PET-OMAD-S (machine-learned potential) run on Al2In3NAs3Sb (Cm) finished: bulk modulus = 61 GPa
HSE06 hybrid DFT run on MoB-type WB finished: formation energy = -0.39 eV per atom [experiment: formation enthalpy = -63 kJ/mol (α, tetragonal Bg α-MoB-type, 298 K)]
r2SCAN meta-GGA run on Zr3IrGa3 (Cmcm) finished: volume = 18.1 Å³ per atom
r2SCAN + spin-orbit coupling run on HfZrO4 (P4/nbm), holes finished: Seebeck coefficient at 900 K (doping 1e+18 per cm³) = 924 μV/K, Seebeck coefficient at 900 K (doping 1e+19 per cm³) = 726 μV/K, Seebeck coefficient at 900 K (doping 1e+20 per cm³) = 527 μV/K, Seebeck coefficient at 900 K (doping 1e+21 per cm³) = 329 μV/K
r2SCAN+rVV10 run on amorphous Si33Te67 (remark: a learned potential made the glass) finished: density = 4.34 g/cm³
HSE06 hybrid DFT run on K6Br3Cl2F (C2/m) finished: calculated least direct gap = 5.68 eV, calculated band gap with spin-orbit coupling = 5.52 eV, calculated least direct gap with spin-orbit coupling = 5.52 eV
r2SCAN meta-GGA run on Sr2MnPd3As4 (P-4m2) finished: net magnetic moment = 0.00 μB per atom
HSE06 hybrid DFT run on LiMg6CrO8 (Fm-3m) finished: formation energy = -2.69 eV per atom
HISS run on V2Pd8NiRu (C2/m), +1.6% uniaxial strain along [010] finished: calculated band gap = 0.00 eV
r2SCAN meta-GGA run on Sc3TaNb2C6 (010) (C2/m), 14.3 Å thick finished: surface energy = 3.12 J/m²
r2SCAN+rVV10 run on TaN(10-10) [P-6m2]/monoclinic SrBiO3(010) stack finished: shortest distance across = 1.80 Å, interface dipole = 1.40 eV
r2SCAN+rVV10 run on Al0.756In0.244As (F-43m), statistically disordered mixed crystal finished: formation energy = -0.54 eV per atom
r2SCAN+D3(BJ) run on ordered BeTe0.5Se0.5 (Cmmm) finished: hole mass (harmonic mean over directions) = 0.470 m_e, highest zone-centre vibration of the computed cell = 549.7 cm⁻¹, energy of mixing from BeSe and BeTe in the P42/mnm structure = 21.56 meV/atom
r2SCAN meta-GGA run on SrMnNiGe2 (I-4m2), point defect v(Ni)^{×}, 25-atom supercell, referenced to the pure elements finished: formation energy = 1.33 eV
r2SCAN meta-GGA run on CaAl4O7 (C2/c) finished: net magnetic moment = 0.00 μB per atom
r2SCAN+U+rVV10 run on C4H20MnN4O18V6 (P-1) finished: elastic constant (C11) = 66.8 GPa, elastic constant (C12) = 18.0 GPa, elastic constant (C13) = 30.4 GPa, elastic constant (C22) = 43.9 GPa, elastic constant (C23) = 20.4 GPa, elastic constant (C33) = 86.2 GPa
r2SCAN+rVV10 run on Tl3NdPm2Te6 (C2/m) (remark: 4f levels left out) finished: energy above hull = 0.0 meV/atom, density = 7.05 g/cm³, formation energy with spin-orbit coupling = -1.217 eV/atom
PBEsol+DMFT run on Ni2CuAl3 (P-3m1) finished: largest lasting moment of a d shell in the paramagnet = 0.019 μB, largest instantaneous moment of a d shell = 0.922 μB, mass enhancement of the quasiparticles = 1.097
r2SCAN meta-GGA run on Na2Cd2O3 (P2_1/c) finished: energy above hull = 26 meV/atom, cohesive energy = 3.13 eV/atom, density = 4.96 g/cm³
r2SCAN meta-GGA run on YSc3O6 (30-1) (P2_1/m) finished: surface energy = 1.20 J/m²
r2SCAN meta-GGA run on Ag2MgHfO4 (C2/m) finished: volume = 13.5 Å³ per atom
HSE06 hybrid DFT run on triclinic Mg2V2O7, point defect Si(V), Wyckoff 2i, at 0.36 0.29 0.86 in direct coordinates finished: transition level above valence band (0/-1) = 1.11 eV, transition level below conduction band (0/-1) = 3.35 eV
r2SCAN+rVV10 run on CaHg2O3 (C2/c) finished: net magnetic moment = 0.00 μB per atom
a dielectric-dependent hybrid + spin-orbit coupling run on β-Al0.25In0.25Ga1.5O3–β-Al1.5In0.25Ga0.25O3 heterointerface, (−201) orientation, at the in-plane lattice constant of β-Al0.5In0.25Ga1.25O3 finished: electron barrier from the first layer into the second = 0.870 eV, calculated first layer's gap = 5.00 eV, calculated second layer's gap = 6.18 eV